According to AM05, rhombohedral AuSbO2 (R-3m) has a unit-cell volume (hexagonal axes) of 192.7 Å³, a number of atoms in the cell of 12 and a volume per atom of 16.06 Å³. According to r²SCAN, cubic NiSiAs (F-43m) has a unit-cell volume of 179.8 Å³ and a number of atoms in the cell of 12. According to GGA-PBEsol, tetragonal Sc2HfIn3 (P4/mmm) has a unit-cell volume of 127.4 Å³ and a number of atoms in the cell of 6. At the r²SCAN level, hexagonal K5LiCa3Ge6As12 (P-62m) shows a unit-cell volume of 743.3 Å³ and a number of formula units Z of 1. At the GGA-PBEsol level, orthorhombic Hf2TiC3 (Immm) shows a unit-cell volume (12 atoms) of 138.2 Å³ and a volume per atom of 11.52 Å³. According to r²SCAN, SrTa7O9 (P4/mmm) has a unit-cell volume (17 atoms) of 214.5 Å³. According to HSE, tetragonal CaRu2Sb2 (I4/mmm) has a unit-cell volume (10 atoms) of 213.6 Å³. At the r²SCAN level, SnGe3Si10 (R3m) shows a unit-cell volume (hexagonal axes, 42 atoms) of 903.8 Å³ and a volume per atom of 21.52 Å³. At the r²SCAN level, monoclinic Ca3NCl3 (P2_1/m) shows a unit-cell volume of 313.0 Å³ and a number of formula units Z of 2. According to GGA-PBEsol, orthorhombic Al3InPAs3 (Amm2) has a unit-cell volume of 375.7 Å³ and a number of atoms in the cell of 16. According to GGA-PBE, orthorhombic FePt2Ni9 (Cmmm) has a unit-cell volume (24 atoms) of 284.7 Å³. At the EAM (force field) level, tetragonal FePt3Pd12 (P4/mmm) shows a unit-cell volume (16 atoms) of 231.6 Å³. According to r2SCAN+D3(BJ), orthorhombic LuSeCl (Pmmn) has a unit-cell volume of 162.5 Å³, a number of atoms in the cell of 6 and a volume per atom of 27.08 Å³. According to MACE-MPA-0 (machine-learned potential), L1₀-ordered AuAg has a unit-cell volume (2 atoms) of 35.94 Å³. According to r²SCAN, tetragonal TiVN (P4/nmm) has a unit-cell volume of 66.15 Å³ and a number of formula units Z of 2. At the GGA-PBEsol level, orthorhombic MoAs2 (Cmc2_1) shows a unit-cell volume of 199.8 Å³ and a number of formula units Z of 4.